DFT results

monoclinic Sn2BaO3 [C2] by r2SCAN → stiffness coefficient c44 8.5 GPa, stiffness coefficient c55 15.2 GPa, stiffness coefficient c66 17.6 GPa, stiffness coefficient c15 -3.8 GPa, stiffness coefficient c25 1.5 GPa, stiffness coefficient c35 -1.5 GPa
trigonal Nb2Li2Se3S [P3m1], (11-20) surface, 8.6 Å film by r2SCAN → computed direct gap Eg,dir 0.323 eV
rhombohedral Al2Zn3S6 [R3] by r2SCAN → √⟨u²⟩ per Cartesian component for Zn at 298 K 0.108 Å, √⟨u²⟩ per Cartesian component for Al at 298 K 0.095 Å, √⟨u²⟩ per Cartesian component for S at 298 K 0.097 Å
monoclinic PtHf3S6Se2 [C2/m] by HSE06 → computed electronic band gap 1.32 eV
orthorhombic Ga2In2Ca5 [Cmce] by r2SCAN → ħω_p 2.64 eV, RMS Fermi velocity 4.02 ×10⁵ m/s, bulk resistivity × electron mean free path 30.9 ×10⁻¹⁶ Ω m², lowest plasma frequency ωp 2.16 eV, Drude plasma energy (maximum over directions) 2.91 eV, ρ0λ along the best axis 27.4 ×10⁻¹⁶ Ω m²
layered perovskite Ta2SrLi2O7 [I4/mmm], p-type conduction by r²SCAN + SOC → S at carrier concentration 1e+18 cm⁻³ and T = 300 K 656 uV/K, S at carrier concentration 1e+19 cm⁻³ and T = 300 K 459 uV/K, S at carrier concentration 1e+20 cm⁻³ and T = 300 K 271 uV/K, S at carrier concentration 1e+21 cm⁻³ and T = 300 K 137 uV/K
hexagonal GaSc4SiC2 [P-6m2] by r2SCAN → reflectivity for light of wavelength 450 nm 43 %, reflectivity for light of wavelength 550 nm 52 %, reflectivity for light of wavelength 633 nm 57 %, reflectivity for light of wavelength 650 nm 57 %
CaRhGa [P4/nmm] by r2SCAN → L* 78, CIE 1976 a* coordinate -1, colour coordinate b* 9, C* value in CIELAB color space 9
C14H12ClCoN11 [P21] by r²SCAN+rVV10 → formation energy -0.04 eV atom⁻¹
rhombohedral PbGe3Te4 [R3m], at 1 GPa by QSGW → computed electronic band gap 0.88 eV
trigonal Cu2CaS2 [P-3m1], substitutional Co impurity at the Cu site by r²SCAN with HSE06 band edges (remark: further charges may be stable) → trap level Et − Ev (0/1+) 0.80 eV, trap depth Ec − Et (0/1+) 1.62 eV
monoclinic SnCrZnF6 [Cc] by r²SCAN+U → bulk-to-shear modulus ratio 2.33, longitudinal wave speed cL 3.08 km s⁻¹, transverse acoustic velocity 1.61 km s⁻¹, average elastic wave velocity vm 1.80 km s⁻¹, Debye temperature θD 215 K, minimum lattice thermal conductivity 0.57 W/(m·K)
monoclinic AuLa3O6 [P2/m] by r2SCAN → Fröhlich α (electrons) 3.22, polaron binding energy for electrons 174 meV, electron effective mass including polaronic renormalisation 3.0 m_0, mean polar LO phonon energy 52 meV
rhombohedral Al8C3N4 [R-3m], substitutional Ta impurity at the Al site (next to 3 C), 1 in 24 by r2SCAN → cell parameter a 3.236 Å, length of lattice vector c 54.91 Å, ⟨dNN⟩ (dopant site, 3-fold coordination) 1.979 Å, atomic volume change ΔΩ/Ω0 0.601 %
cubic IrBiS [P213], n-type conduction by HSE06 + SOC → maximum power factor per unit relaxation time (PF/τ) for Seebeck magnitudes ≥ 100 μV/K at 300 K 22 ×10¹⁰ W/(m K² s)
rhombohedral Cu3Rb3As2 [R-3m] by r²SCAN+rVV10 → E above hull 0.0 meV atom⁻¹, E_coh 2.98 eV atom⁻¹, ρ 4.71 g/cm3
monoclinic Al7Ir4Mg3 [C2/m] by r2SCAN → electron occupation of the 5d subshell per iridium atom 8.4, DOS-weighted average of E − EF over occupied Ir 5d states -3.13 eV, electron occupation of the 3p subshell per aluminum atom 2.3, DOS-weighted average of E − EF over occupied Al 3p states -3.78 eV
monoclinic AgS2O6F2 (silver(II) fluorosulfate) [P21/c] by r²SCAN and HSE06 → position of the strongest infrared absorption band 1136 cm-1, intensity of the strongest infrared line 1732 km/mol, total integrated IR intensity 7663 km/mol, highest polar LO phonon frequency 1347 cm-1
tetragonal Bi2Ca4O [I4/mmm], substitutional Te impurity at the Bi site by HSE06 → trap level Et − Ev (0/1+) 1.43 eV, trap depth Ec − Et (0/1+) 0.00 eV
hexagonal LaHBr2 [P63/mmc], at 600 K by r²SCAN+rVV10 → median speed of the phonons responsible for heat conduction along the easiest heat-flow direction 1.9 km s⁻¹, median τ of heat-carrying phonons along the κ_max direction 7.1 ps
As4Te3S3 [Cm], +2.4% biaxial strain in the (001) plane by rev-vdW-DF2 (remark: doubtful) → electron effective mass 0.22 m_0
MgTi2O4 [Fd-3m], +2% uniaxial strain along [001], other dimensions held by r²SCAN+rVV10 → mean density of states in a window of roughly ±0.4 eV centred on EF 0.609 states/eV per atom
monoclinic AlLaSe2 [P21] by r2SCAN → wavenumber of the lowest-lying optical phonon at the Brillouin zone centre (negative if imaginary) 78.28 cm-1
Pd2Pt3Ga8 [Cmmm] by r2SCAN → ρλ figure of merit along the worst transport axis 15.7 ×10⁻¹⁶ Ω m²
triclinic SrZnVP2O8 [P-1] by r²SCAN+U → effective mass of electrons at an angle of 12° to the crystallographic a axis 0.45 m_0, conduction-band effective mass 14° off the ac-plane normal 0.53 m_0, electron effective mass along a direction 17° from [001] 0.65 m_0
monoclinic OsYNa2O6 [P21/c], 189Os Mössbauer effect by r2SCAN → isomer shift δ at the Os site referred to the iridium-189 source -1.88 mm/s
YSe [P-6m2] by r2SCAN → volume magnetization μ0M 0.21 T, DOS spin polarization at EF -20 %
rhombohedral CaNaBr3 [R-3] by r²SCAN+rVV10 shifted to the HSE06 gap → refractive index extrapolated to infinite wavelength 1.73, electronic dielectric constant 2.99, real part of the complex refractive index at 589 nm 1.76, long-wavelength refractive-index anisotropy 0.006, birefringence at 589 nm 0.007, Abbe's number 35
Zr3RhAu2Zn3 [P-62m] by r2SCAN → optical dielectric constant (real part, 633 nm) 8.5, ε2 at 633 nm 22
orthorhombic GaIrLa [Pnma], (101) surface by r2SCAN → ΔE_ads of undissociated CH4 at the r²SCAN level -0.18 eV
ordered chalcopyrite zinc tin diphosphide, (001) surface, top layer a half-occupied layer of P, then ZnSn by r2SCAN → offset of the empty surface band minimum below the bulk CBM 0.45 eV, direction-averaged surface stress (tensile positive) 1.0 N/m
AgScGeO4 [I-4] by SevenNet-l3i5 (machine-learned potential) → formation energy -1.92 eV atom⁻¹